Calculated properties

Crystal; Space group; Method; Result
BiTi3H; #221; r2SCAN; states at Fermi level with spin-orbit coupling 0.62 per eV per atom
Sn4GaAu3Ba2; #115; r2SCAN; states at Fermi level with spin-orbit coupling 0.39 per eV per atom
Pt4Y3Si4; #71; r2SCAN; "states at Fermi level with spin-orbit coupling 0.56 per eV per atom; cohesive energy with spin-orbit coupling 5.89 eV/atom"
Nb3Te4; #12; r2SCAN; states at Fermi level with spin-orbit coupling 0.16 per eV per atom
Cs2PuI2Cl2; I4/mmm; r2SCAN+rVV10; states at Fermi level with spin-orbit coupling 0.19 per eV per atom
HgKAs; #194; r2SCAN+rVV10; states at Fermi level with spin-orbit coupling 0.01 per eV per atom
Au4Cu2Ca; #139; r2SCAN; states at Fermi level with spin-orbit coupling 0.37 per eV per atom
Cs5Sb2Br12; #12; r2SCAN+rVV10; states at Fermi level with spin-orbit coupling 0.35 per eV per atom
Co7Hf4Si6; #229; r2SCAN; "states at Fermi level with spin-orbit coupling 0.36 per eV per atom; cohesive energy with spin-orbit coupling 5.68 eV/atom"
In2Ti3HfC2; #156; r2SCAN; states at Fermi level with spin-orbit coupling 0.27 per eV per atom
AgIr2La4; #166; r2SCAN+rVV10; states at Fermi level with spin-orbit coupling 0.73 per eV per atom
LaSrTe2; #164; r2SCAN+rVV10; states at Fermi level with spin-orbit coupling 0.39 per eV per atom
Na4Pu3HfS8; R-3m; r2SCAN; states at Fermi level with spin-orbit coupling 0.75 per eV per atom
Pt15Zn4Sb; P4/mmm; r2SCAN; states at Fermi level with spin-orbit coupling 0.83 per eV per atom
Ti2Te2S; #11; r2SCAN; states at Fermi level with spin-orbit coupling 0.42 per eV per atom
PtRh5Sc6; #65; r2SCAN; "states at Fermi level with spin-orbit coupling 0.43 per eV per atom; cohesive energy with spin-orbit coupling 5.72 eV/atom"
Sr2Ir4Sn3Sb; P-4m2; r2SCAN; states at Fermi level with spin-orbit coupling 0.46 per eV per atom
Ce2Ir3Cu; R-3m; r2SCAN; states at Fermi level with spin-orbit coupling 1.09 per eV per atom
WBa2KO6; #14; r2SCAN; states at Fermi level with spin-orbit coupling 0.18 per eV per atom
Sn3InSr2; #8; r2SCAN; states at Fermi level with spin-orbit coupling 0.45 per eV per atom
CsPbFe2Cl8; P-1; r2SCAN+U+rVV10; states at Fermi level with spin-orbit coupling 0.61 per eV per atom
Pu3ULi2S6; #12; r2SCAN; states at Fermi level with spin-orbit coupling 0.40 per eV per atom
In2ZnAu4Ca; #166; r2SCAN; states at Fermi level with spin-orbit coupling 0.30 per eV per atom
SnPtV6; #200; r2SCAN; states at Fermi level with spin-orbit coupling 1.01 per eV per atom